First-principles data

HISS run on Mn4NiC2As (P-6m2) (remark: another spin order may be lower) finished: magnetic moment = 12.29 μB per formula unit
r²SCAN+rVV10 run on NaSn2As2 (R-3m) finished: magnetic moment = 0.00 μB per formula unit
rev-vdW-DF2 run on orthorhombic thallium fluoride (Pbcm) finished: magnetic moment = 0.00 μB per formula unit
HSE06 hybrid DFT run on Sr2Al2S5 (C2/c) finished: magnetic moment = 0.00 μB per formula unit
r2SCAN meta-GGA run on Ba3BiSnO4 (P1) finished: magnetic moment = 0.00 μB per formula unit
DFT-LDA run on VSnS4 (Cmmm) (remark: another spin order may be lower) finished: magnetic moment = 0.92 μB per formula unit
MS2 run on C1b MnNiSb finished: magnetic moment = 4.01 μB per formula unit
r2SCAN meta-GGA run on sodium bismuth titanate (Pmm2) finished: magnetic moment = 0.00 μB per formula unit
r²SCAN+rVV10 run on Mg2P2Se6 (R-3) finished: magnetic moment = 0.00 μB per formula unit
HSE06 hybrid DFT run on RaCuScSe2S (Cmcm) finished: magnetic moment = 0.00 μB per formula unit
DFT-LDA run on CrTiHfN3 (I4mm) (remark: another spin order may be lower) finished: magnetic moment = 2.14 μB per formula unit
r2SCAN meta-GGA run on wurtzite-stannite Cu2MnSiSe4 (remark: other calculations of this phase find no net moment) finished: magnetic moment = 5.00 μB per formula unit
vdW-DF-cx run on Mn5Ir (C2/m) (remark: not the ground state) finished: magnetic moment = 1.08 μB per formula unit
r2SCAN meta-GGA run on Mn2Co2IrPtGa2 (P-4m2) finished: magnetic moment = 9.53 μB per formula unit
r2SCAN meta-GGA run on Ti5FeSb3 (P63/mcm) finished: magnetic moment = 1.28 μB per formula unit
DFT (PBEsol) run on Li2CrTe2 (P-4m2) (remark: another spin order may be lower) finished: magnetic moment = 4.0 μB per formula unit
HSE06 hybrid DFT run on BaMgBiF (P4/nmm) finished: magnetic moment = 0.00 μB per formula unit
r2SCAN meta-GGA run on CaCd3 (P63/mmc) finished: magnetic moment = 0.00 μB per formula unit
PBE+U run on MnTi3O7 (P21/m) finished: magnetic moment = 0.00 μB per formula unit
r²SCAN+D3 run on Ba4Zr4Te3Se9 (Pm) finished: magnetic moment = 0.00 μB per formula unit
r2SCAN meta-GGA run on TaRu2 (Pnma) finished: magnetic moment = 0.00 μB per formula unit
DFT-LDA run on Bi3FeMo2O12 (C2/c) (remark: in its own antiferromagnetic order) finished: magnetic moment = 0.00 μB per formula unit
r2SCAN meta-GGA run on TiGeF6 (R3) finished: magnetic moment = 0.00 μB per formula unit
HSE06 hybrid DFT run on Ca24Co5InO36 (P-3) (remark: the magnetic order is undecided) finished: magnetic moment = 4.00 μB per formula unit